Computed values

| crystal | symmetry | case | method | result |
|---|---|---|---|---|
| strontium indium gallium sulfide (Sr2InGaS5) | Cmc21 | positive charge carriers (holes) | r²SCAN+SOC | highest power factor over relaxation time (300 K) 7.7 ×10¹⁰ W/(m K² s); highest power factor over relaxation time (600 K) 19 ×10¹⁰ W/(m K² s); highest power factor over relaxation time (900 K) 27 ×10¹⁰ W/(m K² s) |
| Ni7Pd | P-6m2 | - | r2SCAN | states at the Fermi level 1.37 per eV per atom |
| Li4V2O7 | P212121 | - | derived from HSE06, and from the study of self-trapping (r²SCAN, with the carrier's self-interaction removed), with any spin-orbit correction | calculated band gap, with any spin-orbit shift, less the depth of the self-trapped electron's level 2.99 eV |
| strontium phosphide (Sr3P4) | Fdd2 | - | HSE06+SOC | undoped Seebeck coefficient (900 K) -442 μV/K |
| Ga7P2As5 | R3m | - | PET-OMAD-S (machine-learned potential) | lowest optical phonon at the zone centre (negative if imaginary) 32.84 cm⁻¹; mean lattice thermal conductivity at 300 K 24.74 W/(m K); lattice thermal conductivity across the c axis at 300 K 26.72 W/(m K); lattice thermal conductivity along the c axis at 300 K 20.78 W/(m K); mean lattice thermal conductivity at 300 K with a single isotope of each element 25.14 W/(m K) |
| Cu-Zn-Ga compound CuZnGa | F-43m | - | r2SCAN | colour CIELAB (L*) 87; colour CIELAB (a*) 6; colour CIELAB (b*) 8; colour CIELAB (C*) 10 |
| MnTiTeO6 | P-31c | - | r²SCAN+U | mean spins with what they induce (Mn) 5 μB |
| La2Al2GeS8 | Cmc21 | at a temperature of 300 K | r2SCAN | median free path (heat carriers) 48 nm; median speed (heat carriers) 2.4 km/s; median lifetime (heat carriers) 16 ps |
| InGa2AlSb3As | P1 | - | MACE-MPA-0 (machine-learned potential) | longitudinal speed of sound in a polycrystal 3.994 km/s; transverse speed of sound in a polycrystal 2.178 km/s; elastic Debye temperature 233.7 K |
| BiTa2O6F | Imma | - | r2SCAN | bulk over shear modulus 1.61; longitudinal sound speed 5.76 km/s; transverse sound speed 3.36 km/s; mean sound speed 3.73 km/s; Debye temperature 457 K; minimum lattice thermal conductivity 1.2 W/(m K) |
| lithium thallium sulfide (LiTlS) | P4/nmm | magnesium substitutional on lithium (Mg_Li), in the growth limit that most favours this defect | r²SCAN+rVV10 with HSE06 band edges | formation energy with Fermi level in mid gap -0.12 eV |
| CaRhTeO6 | P-31c | - | r2SCAN | gap slope with pressure -12.3 meV/GPa; calculated gap slope with log volume 1.23 eV; calculated least direct gap slope with log volume 1.13 eV; log moment slope with log volume 0.08; hydrostatic bulk modulus 100 GPa |